crystal & space group & theory & remark & E$_{form}$ [eV atom⁻¹] \\
\hline
MgAgInSi & Cm, #8 & HSE06 & doubtful: it includes the strain energy of another functional's geometry & 0.1 \\
spinel nickel germanate & - & PBEsol & - & -1.1 \\
Ca$_{2}$IrN$_{2}$ & I4/mmm, #139 & r2SCAN & - & -0.8 \\
C$_{4}$H$_{8}$F$_{4}$MoN$_{2}$O$_{4}$Zn & P3$_{1}$21, #152 & r2SCAN+rVV10 & - & -1.1 \\